Simulation summary

* In$_{3}$AlS$_{6}$ in R3, no. 146: HSE12s+SOC cell volume (hexagonal axes) 618.2 Å³, number of formula units Z 3
* AgAl in P-6m2: PET-OMat-S (machine-learned potential) conventional cell volume (2 atoms) 33.65 Å³